Computed values

Formula & Space group & Theory & Remark & Result \\
\hline
Ca$_2$Ir & I4/mcm, tetragonal & DFT (PBE) & - & cell volume 305.9 Å³; number of atoms in the cell 12; volume per atom 25.49 Å³ \\
Mn$_3$Fe & I4/mmm, tetragonal & MEAM (force field) & - & cell volume 196.7 Å³; number of formula units Z 4 \\
Cu$_2$TlAlSeS$_3$ & P1, triclinic & HISS & - & cell volume (8 atoms) 167.7 Å³ \\
Fr5Rb3F8 & R-3m & r2SCAN meta-GGA & - & cell volume (hexagonal axes) 1281 Å³; number of formula units Z 3 \\
Be$_7$ZnSn$_8$As$_{16}$ & I-4, tetragonal & r2SCANh & - & cell volume 1437 Å³; number of formula units Z 2 \\
Tl$_4$SnS$_3$ & Pna2$_1$, orthorhombic & r2SCAN+rVV10 & - & cell volume 881.0 Å³; number of atoms in the cell 32; volume per atom 27.53 Å³ \\
ScCrO4 & C2221 & r2SCAN+U & - & cell volume 304.8 Å³; number of formula units Z 4 \\
Ba$_2$TiSnSe$_6$ & Fm-3m, cubic & TPSS & - & cell volume 1127 Å³; number of formula units Z 4 \\
Fe$_3$GaGe$_2$ & Cmmm, orthorhombic & HSE06 hybrid DFT & doubtful & cell volume 186.6 Å³; number of atoms in the cell 12 \\
In4TeSeS2 & P3m1 & PET-OMAD-S+D3(BJ) (machine-learned potential) & - & cell volume 219.1 Å³; number of formula units Z 1 \\
LiAgScAlSe$_4$ & C2, monoclinic & r2SCAN meta-GGA & - & cell volume 405.5 Å³; number of atoms in the cell 16 \\
InGaAs2 & Cmmm & r2SCAN meta-GGA & - & cell volume 431.3 Å³; number of formula units Z 4 \\
Ta$_4$AuC$_3$ & P6$_3$/mmc, hexagonal & r2SCAN meta-GGA & - & cell volume 206.7 Å³; number of formula units Z 2 \\
Mo2WO9 & Cmmm & DFT (PBEsol) & - & cell volume (Z = 2) 357.7 Å³ \\
NiFe$_2$I$_6$Br$_2$ & P-3, trigonal & r2SCAN+U+rVV10 & - & cell volume (11 atoms) 409.1 Å³ \\
La$_5$Y$_3$Sb$_8$ & R-3m, rhombohedral & vdW-DF3-opt1 & - & cell volume (hexagonal axes, Z = 3) 1534 Å³; volume per atom 31.97 Å³ \\
Na$_2$LaReN$_4$ & I-4, tetragonal & HSE06 hybrid DFT & - & cell volume (16 atoms) 281.9 Å³ \\
MgNbO$_3$ & Pm-3m, cubic & CHGNet 0.3.0 (machine-learned potential) & - & cell volume (5 atoms) 65.51 Å³ \\
HfPt$_2$Si$_2$ & I4/mmm, tetragonal & DFT (PBEsol) & - & cell volume 157.1 Å³; number of atoms in the cell 10; volume per atom 15.71 Å³ \\
Ga$_2$GeS & I-42d, tetragonal & DFT (PBEsol) & - & cell volume 355.6 Å³; number of atoms in the cell 16 \\
Ba6Ag2Au & P21/c & r2SCAN meta-GGA & - & cell volume (Z = 2) 842.2 Å³ \\
ordered Sn$_{0.5}$Si$_{0.5}$O$_2$ & F-43m, cubic & SevenNet-l3i5 (machine-learned potential) & - & cell volume (24 atoms) 546.3 Å³ \\
ZnGeN$_2$ & R3m, rhombohedral & SevenNet-l3i5 (machine-learned potential) & - & cell volume (hexagonal axes) 143.0 Å³; number of atoms in the cell 12; volume per atom 11.92 Å³ \\
CuMnP$_2$S$_6$ & C2, monoclinic & r2SCAN+rVV10 & - & cell volume (Z = 2) 394.4 Å³; volume per atom 19.72 Å³ \\